[r²SCAN+rVV10] CsGaSb₃As in Pnma, No. 62: calculated density = 5.44 g/cm3, ΔE vs. competing phases = -1 meV atom⁻¹, cohesive energy per atom = 2.92 eV per atom
[r²SCAN+rVV10] melt-quenched amorphous (ZnO)₀.₈₅₇(In₂O₃)₀.₁₄₃ (remark: a learned potential made the glass): mass density (ρ) = 5.979 g/cm3, elastic modulus = 98.736 GPa, average number of nearest neighbors per cation = 4.448, mean bond distance = 2.035 Å, ΔEf = -1.598 eV per atom
[r2SCAN meta-GGA] Ba₂Mg₁₆In in R3m, No. 160: calculated density = 2.58 g/cm3, ΔE vs. competing phases = 7 meV atom⁻¹, cohesive energy per atom = 1.88 eV per atom, N(EF) = 0.45 per eV per atom
[r2SCAN meta-GGA] ScAuS₂ in R3m, No. 160: calculated density = 6.178 g/cm3, avg. NN distance rNN = 2.457 Å, cell parameter a = 3.737 Å, lattice parameter c = 20.41 Å, ⟨d⟩ from the Au site to its 4 NNs = 2.607 Å
[r2SCAN meta-GGA] CsRuO₄(O₂)Cl in P1, No. 1: calculated density = 3.32 g/cm3, ΔE vs. competing phases = 43 meV atom⁻¹, cohesive energy per atom = 3.68 eV per atom
[r2SCAN meta-GGA] W3Ru3Cd in P-6m2: calculated density = 14.79 g/cm3, ΔE vs. competing phases = 342 meV atom⁻¹, cohesive energy per atom = 5.95 eV per atom, N(EF) = 0.60 per eV per atom
[a learned potential] melt-quenched amorphous Ge₆As₁₄Te₈₀: mass density (ρ) = 5.568 g/cm3, total atomic number density = 28.676 atoms/nm³, mean coordination number = 2.547
[r²SCAN+rVV10] CdInSbTe in Pmn2₁, No. 31: calculated density = 5.71 g/cm3, ΔE vs. competing phases = 15 meV atom⁻¹, cohesive energy per atom = 2.66 eV per atom
[r²SCAN+rVV10] tribarium diphosphide (Ba₃P₂) in Pnma, No. 62, no spin: calculated density = 4.52 g/cm3, cohesive energy per atom = 4.00 eV per atom
[r²SCAN+rVV10] amorphous As46Se19Te19S16 (remark: a learned potential made the glass): mass density (ρ) = 4.466 g/cm3, elastic modulus = 16.501 GPa, mean coordination number = 2.470, mean bond distance = 2.466 Å, ΔEf = 0.018 eV per atom
[r2SCAN meta-GGA] La₂Fe₃Ga₉ in Cmcm, No. 63: calculated density = 7.26 g/cm3, ΔE vs. competing phases = 118 meV atom⁻¹, cohesive energy per atom = 3.71 eV per atom, N(EF) = 0.40 per eV per atom
[r²SCAN+U] Ba2BiNiO6 in Fm-3m: calculated density = 7.65 g/cm3
[r2SCAN meta-GGA] Fe3Rh in Fm-3m: calculated density = 8.92 g/cm3, ΔE vs. competing phases = 23 meV atom⁻¹, cohesive energy per atom = 5.00 eV per atom, N(EF) = 0.28 per eV per atom
[r2SCAN meta-GGA] TcC in Pm-3m: calculated density = 7.98 g/cm3, cohesive energy per atom = 6.33 eV per atom, N(EF) = 0.587 per eV per atom
[r²SCAN+rVV10] MnRhBi3 in Cmmm: calculated density = 10.42 g/cm3, cohesive energy per atom = 3.55 eV per atom, N(EF) = 0.38 per eV per atom
[r2SCAN meta-GGA] Pd₃Ge in I4/mcm, No. 140: calculated density = 10.93 g/cm3, ΔE vs. competing phases = 21 meV atom⁻¹, cohesive energy per atom = 4.46 eV per atom, N(EF) = 0.15 per eV per atom
[r2SCAN meta-GGA] Sc₃Zr₂Fe₂ in C2/m, No. 12: calculated density = 5.08 g/cm3
[r2SCAN meta-GGA] a-Co₇₅Zr₁₇W₈ (remark: a learned potential made the glass): mass density (ρ) = 9.394 g/cm3, mean coordination number = 12.51, mean bond distance = 2.653 Å, ΔEf = 0.037 eV per atom
[vdW-DF3-opt2] PdSeS in P2₁2₁2₁, No. 19: calculated density = 5.95 g/cm3, ΔE vs. competing phases = 35 meV atom⁻¹
[r²SCAN+rVV10] Ni₆SbTe₂ in I-4m2, No. 119: calculated density = 8.54 g/cm3, cohesive energy per atom = 4.22 eV per atom, N(EF) = 0.586 per eV per atom
[HSE06 hybrid DFT] potassium tetrathioarsenate (K₃AsS₄) in I-43m, No. 217: calculated density = 2.303 g/cm3, avg. NN distance rNN = 2.547 Å, cell parameter a = 7.731 Å, ⟨d⟩ from the K site to its 4 NNs = 3.157 Å
[r²SCAN+rVV10] amorphous Ge7Te65Se28 (remark: a learned potential made the glass): mass density (ρ) = 5.298 g/cm3, elastic modulus = 18.143 GPa, mean coordination number = 2.324, mean bond distance = 2.668 Å, ΔEf = 0.051 eV per atom
[r²SCAN+rVV10] melt-quenched amorphous Ge₄₉Te₂₈Se₂₃ (remark: a learned potential made the glass): mass density (ρ) = 5.18 g/cm3
[r2SCAN meta-GGA] moly disilicide (MoSi₂) in P4/mmm, No. 123: calculated density = 5.328 g/cm3, avg. NN distance rNN = 2.426 Å, cell parameter a = 3.021 Å, lattice parameter c = 5.194 Å, ⟨d⟩ from the Mo site to its 8 NNs = 2.564 Å; vs measured: MoSi2 (I4/mmm): density 6310 kg/m³ (294 K)
[optB86b-vdW] Sn₂As₃ in R-3m, No. 166: calculated density = 6.51 g/cm3, ΔE vs. competing phases = 73 meV atom⁻¹, N(EF) = 0.48 per eV per atom
[r²SCAN+rVV10] amorphous Sn55Ga35Zn10 oxide (remark: a learned potential made the glass): mass density (ρ) = 6.182 g/cm3, elastic modulus = 132.836 GPa, average number of nearest neighbors per cation = 5.317, mean bond distance = 2.009 Å, ΔEf = -1.816 eV per atom
[r²SCAN+rVV10] melt-quenched amorphous (Al₂O₃)₀.₇₇(Y₂O₃)₀.₂₃ (remark: a learned potential made the glass): mass density (ρ) = 3.66 g/cm3
[r2SCAN meta-GGA] TaPd in P4/nmm: calculated density = 14.57 g/cm3, ΔE vs. competing phases = -11 meV atom⁻¹, cohesive energy per atom = 6.37 eV per atom, N(EF) = 0.48 per eV per atom
[r²SCAN+rVV10] BeSnAsP in Cc, No. 9: calculated density = 4.65 g/cm3, ΔE vs. competing phases = 2 meV atom⁻¹, cohesive energy per atom = 3.76 eV per atom
[r2SCAN meta-GGA] fcc copper, no spin: calculated density = 9.23 g/cm3, cohesive energy per atom = 3.89 eV per atom, N(EF) = 0.285 per eV per atom; vs measured: Cu (fc cubic, Fm-3m): density 8.96 g/cm³ (293 K); Cu (fcc, Fm-3m): cohesive energy 3.49 eV per atom
[r²SCAN+rVV10] melt-quenched amorphous 62SnO₂·24ZnO·14HfO₂ (remark: a learned potential made the glass): mass density (ρ) = 6.858 g/cm3, elastic modulus = 123.283 GPa, average number of nearest neighbors per cation = 5.599, mean bond distance = 2.063 Å, ΔEf = -2.009 eV per atom
[r2SCAN meta-GGA] ScSbSe in P4/nmm, No. 129: calculated density = 5.90 g/cm3, ΔE vs. competing phases = 160 meV atom⁻¹, cohesive energy per atom = 4.21 eV per atom, N(EF) = 0.07 per eV per atom